Simulation summary

| formula | symmetry | case | theory | unit-cell parameter a [angstrom] | c [angstrom] | avg. dopant–NN distance (4 neighbors) [angstrom] | relative change in mean atomic volume [%] |
|---|---|---|---|---|---|---|---|
| U₂N₂Te | I4/mmm, no. 139 | C-for-N substitution (CN), sublattice concentration 1/10 | DFT (PBEsol) | 3.830 | 12.35 | 2.239 | -0.054 |